- CaMg<sub>6</sub>Zn<sub>6</sub> (Immm, No. 71): r²SCAN volume of the unit cell (26 atoms) 483.6 Å³, volume per atom 18.60 Å³